DFT results

crystal & space group & case & functional & result \\
\hline
AgRhZr$_4$ & No. 123 & - & r²SCAN & mean Bader basin volume (Zr) 18.7 Å³; mean Bader basin volume (Rh) 23.2 Å³; mean Bader basin volume (Ag) 24.2 Å³ \\
TlCu2GaS4 & I-42m & - & HSE06 & theoretical least direct gap 0.59 eV; theoretical band gap with spin-orbit coupling 0.60 eV; theoretical least direct gap with spin-orbit coupling 0.60 eV \\
Na$_4$O$_5$U & No. 87 & neutral Na self-interstitial (Na$_\text{i}$), 40-atom cell & HSE06 & theoretical widest gap near the Fermi level 3.330 eV; theoretical gap between filled and empty levels 0.000 eV; net spin moment of the cell 1 μB; largest spin moment on one atom 0.216 μB \\
MnO$_6$SnTi & No. 102 & - & r2SCAN+U and HSE06 & largest shear thickness coupling k2 0.1 %; largest clamped film e31f 0.17 C/m²; largest harvesting figure 0.14 GPa \\
Sc3AuN & C2/c & - & r²SCAN & field gradient Vzz (N) 0.11 ×10²¹ V/m²; field gradient's asymmetry (N) 0.31; quadrupole coupling size (N) 0.054 MHz; highest NQR line (N) 0.045 MHz \\
FePtRhTa & No. 47 & - & r²SCAN & unscreened plasma energy of free electrons 4.19 eV; sunlight absorbed by an opaque piece 43 %; daylight through a 10 nm film 10 %; width of hyperbolic range 0.00 eV; mean interband ε2 from 800 to 2500 nm 20 \\
AuBaBi$_2$Pd & No. 11 & - & r2SCAN+rVV10 & absorption of a small sphere in water (400 to 700 nm) 20 μm²/μm³; absorption of a small sphere in water (700 to 1350 nm) 8.4 μm²/μm³ \\
beta-GeSe$_2$ & - & Sb incorporated on the Ge sublattice (Sb$_\text{Ge}$), site 4e at 0.16 0.5 0.3 & HSE06 & transition level above valence band (+1/0) 1.25 eV; transition level below conduction band (+1/0) 1.27 eV; transition level above valence band (0/-1) 1.67 eV; transition level below conduction band (0/-1) 0.84 eV \\
ClHRb$_2$ & No. 166 & - & r2SCAN+rVV10 & distance to the next valence band 2.06 eV \\
C4H6CdClN3O3S & P-1 & - & r2SCAN+rVV10 & quadrupole coupling size (Cl) 12.4 MHz; highest NQR line (Cl) 6.42 MHz \\
As$_4$Ba$_3$In$_2$ & No. 58 & - & r2SCAN+rVV10 & bulk modulus 40 GPa \\
Ge$_4$Ni$_4$Sc$_2$Ti & No. 71 & - & r²SCAN & quadrupole coupling size (Ti) 2.07 MHz; highest NQR line (Ti) 0.441 MHz; field gradient Vzz (Ni) -2.52 ×10²¹ V/m²; field gradient's asymmetry (Ni) 0.32; quadrupole coupling size (Ni) 9.89 MHz; highest NQR line (Ni) 5.03 MHz \\